## R-3c Al6Ge5(10-11) on P63/mmc AgCoO2(0001)
r²SCAN+rVV10 results
shortest distance across: 1.80 Å
interface dipole: 0.834 eV

## Im-3m Fe(110) on C2/c Ta2O5(100)
r²SCAN+rVV10 results
shortest distance across: 1.92 Å
interface dipole: -0.22 eV

## trigonal germanium dioxide (101̄1) with a cubic barium selenide (100) overlayer
r²SCAN+rVV10 results
shortest distance across: 2.33 Å